Simulation summary

Formula & Space group & Functional & Remark & Result \\
\hline
Hf$_{2}$S$_{4}$Se$_{4}$TaV & C2/m, #12 & HISS & another spin order may be lower & magnetic moment per formula unit 2.00 μB \\
AsPdSe & P2$_{1}$3, #198 & DFT-PBE & - & magnetic moment 0.00 μB per formula unit \\
AsS$_{3}$Zn & C2/m, #12 & vdW-DF3-opt2 & - & total spin moment 0.00 μB/formula unit \\
Lu$_{4}$Zr$_{3}$O$_{12}$ (lutetium zirconium oxide) & P$\bar{1}$, #2 & DFT (r2SCAN) & - & magnetic moment 0.00 μB per formula unit \\
Ca$_{3}$MoO$_{6}$ (calcium molybdenum oxide) & R$\bar{3}$, #148 & DFT-PBEsol & - & magnetic moment 0.00 μB per formula unit \\
BiGeTe3 & R-3 & r2SCAN+rVV10 & - & total spin moment per formula unit 0.00 μB \\
TbPt2Zn & P63/mmc & DFT-PBE & 4f moments left out & total magnetic moment per formula unit 0.00 μ_B \\
ScPt$_{3}$B (scandium platinum boride) & Pma2, #28 & DFT (r2SCAN) & - & total magnetic moment per formula unit 0.00 μB \\